First-principles data

According to TASK, Ta₅W₃ [P4/mmm, No. 123] has a DOS within ~0.2 eV of E_F of 0.849 states/eV per atom.
According to HSE12s, AgCuIrTi [F4̄3m, No. 216] has a calculated band gap of 0.00 eV.